Simulation summary

Formula, Symmetry, Theory, Result, experiment
Sc5SeS4, R-3m, r2SCAN meta-GGA, shear modulus μ 54.7 GPa; elastic modulus 139 GPa; Poisson's ratio 0.27; crystallographic density Dx 3.94 g/cm³; bulk modulus 102 GPa; universal anisotropy index A^U 1.5, -
Sc4GaGe3O4, P-4m2, r2SCAN meta-GGA, shear modulus μ 48 GPa; elastic modulus 125 GPa, -
LiKTe, P4/nmm, r2SCAN+rVV10, shear modulus μ 13.2 GPa; elastic modulus 33.0 GPa; Poisson's ratio 0.25; crystallographic density Dx 3.27 g/cm³; bulk modulus 22.3 GPa; universal anisotropy index A^U 0.44, -
PdInTaO6, P42nm, r2SCAN meta-GGA, shear modulus μ 87.9 GPa; elastic modulus 232 GPa; Poisson's ratio 0.32; crystallographic density Dx 7.84 g/cm³; bulk modulus 214 GPa; universal anisotropy index A^U 2.2, -
pyrite-type palladium diselenide, -, r2SCAN meta-GGA, shear modulus μ 13 GPa; elastic modulus 39 GPa, -
MgBe2Se3, Cc, r2SCAN meta-GGA, shear modulus μ 35.7 GPa; elastic modulus 90.9 GPa; Poisson's ratio 0.27; crystallographic density Dx 3.88 g/cm³; bulk modulus 67.0 GPa; universal anisotropy index A^U 0.55, -
ScAgSe2, P-3m1, r2SCAN meta-GGA, shear modulus μ 22.0 GPa; elastic modulus 59.5 GPa; Poisson's ratio 0.36; crystallographic density Dx 5.92 g/cm³; bulk modulus 68.6 GPa; universal anisotropy index A^U 1.2, "ScAgSe2 (orthorhombic, AgErSe2 type, P212121): density 5.33 g/cm³ (X-ray density)"
WO5Se, Cc, r2SCAN meta-GGA, shear modulus μ 32.7 GPa; elastic modulus 80.4 GPa; Poisson's ratio 0.23; crystallographic density Dx 5.83 g/cm³; bulk modulus 42.7 GPa; universal anisotropy index A^U 3.3, -